Computed values

PBEsol predicts that half-Heusler YPdSb (space group F-43m) has a cell volume of 276.0 Å³, a number of atoms in the cell of 12 and a volume per atom of 23.00 Å³.

PET-OMat-S (machine-learned potential) predicts that Li3GaN2 (space group Ia-3) has a volume of the conventional unit cell of 899.6 Å³ and a number of formula units Z of 16.

GFN1-xTB (tight binding) gives Sn3Si (space group P-4m2) a unit cell volume (4 atoms) of 122.6 Å³ and a volume per atom of 30.64 Å³.

r2SCAN+rVV10 gives Ba2In3Bi4 (space group Cmce) a unit cell volume of 1202 Å³ and a number of atoms in the cell of 36.

r2SCAN predicts that ScAgTe2 (space group P-3m1) has a unit-cell volume (4 atoms) of 106.0 Å³.

r2SCAN+U predicts that V5O12 (space group P-1) has a volume of the unit cell of 1665 Å³, a number of formula units Z of 8 and a volume per atom of 12.24 Å³.

vdW-DF3-opt2 predicts that Ba3Al2C3 (space group P-62m) has a unit-cell volume (Z = 1) of 165.4 Å³.

r2SCAN gives Re2PtC (space group P-6m2) a cell volume V (4 atoms) of 50.08 Å³.

PET-OMat-S (machine-learned potential) gives TiMoWNiGe8 (space group Pm) a unit cell volume of 195.5 Å³ and a number of atoms in the cell of 12.

PBE+D3(BJ) predicts that InS (space group P6_3/mmc) has a unit-cell volume of 209.0 Å³ and a number of formula units Z of 4.

EAM (force field) gives Mo5W3 (space group P4/mmm) a unit cell volume (8 atoms) of 126.6 Å³.

LAK predicts that NbRuCoTi (space group F-43m) (remark: not the ground state) has a volume of the unit cell (16 atoms) of 245.9 Å³ and a volume per atom of 15.37 Å³.